Simulation summary

HgIn4S3 [P2/c] by PBEsol → unit cell volume (16 atoms) 366.4 Å³
Pa2CeNa2Se6 [C2/m] by r2SCAN+rVV10 → unit cell volume 634.9 Å³, number of atoms in the cell 22
CuSr2LiH6 [P4/mmm] by r²SCAN → unit cell volume (10 atoms) 107.5 Å³
ordered Sc0.25Ga0.5Al0.25N [I-4] by PBEsol → unit cell volume (16 atoms) 189.2 Å³, volume per atom 11.82 Å³
ZnSiN2 [P3m1] by PBEsol → unit cell volume (4 atoms) 41.80 Å³, volume per atom 10.45 Å³
β-gallium oxide hydroxide by r²SCAN → unit cell volume (8 atoms) 63.04 Å³
RhGdTe [F-43m] by r²SCAN → unit cell volume 280.2 Å³, number of formula units Z 4
Zr3YNaCs8As8 [P222] by r²SCAN → unit cell volume 823.4 Å³, number of formula units Z 1
Fe3Pt2Co3 [R-3m] by EAM (force field) → unit cell volume (hexagonal axes) 277.9 Å³, number of formula units Z 3
Ca4Al6WO16 [I-43m] by PBE → unit cell volume 844.0 Å³, number of formula units Z 2
Ca2Sr2Sb2S [I4/mmm] by r²SCAN → unit cell volume (Z = 2) 463.7 Å³
ZrSiGe2 [P-4m2] by PBEsol → unit cell volume 97.53 Å³, number of formula units Z 1